We ran PBE on AlCu2Rh [P4/mmm] and found that its volume of the unit cell is 51.78 Å³, its number of atoms in the cell is 4 and its volume per atom is 12.95 Å³.

When CuF6K2 [I4/mmm] is calculated with r2SCAN, the volume of the unit cell (Z = 2) is 262.8 Å³.

When Fe2TiSi [P4/mmm] is calculated with r2SCAN, the volume of the unit cell (Z = 1) is 45.16 Å³.

When BPdW [Cmcm] is calculated with r2SCAN, the volume of the unit cell (12 atoms) is 142.2 Å³.

We ran r2SCAN+D3(BJ) on Ag3BiCa3P2 [P-6] and found that its volume of the unit cell (9 atoms) is 194.1 Å³ and its volume per atom is 21.57 Å³.

We ran r2SCAN on Rb7Pt6Sb4 [R-3m] and found that its volume of the unit cell (hexagonal axes, Z = 3) is 1555 Å³.

We ran r2SCAN on NaSnBrF2 [P21/m] and found that its volume of the unit cell is 207.0 Å³ and its number of atoms in the cell is 10.

We ran r2SCAN on BaOsF6 [R-3m] and found that its volume of the unit cell (hexagonal axes) is 354.6 Å³ and its number of formula units Z is 3.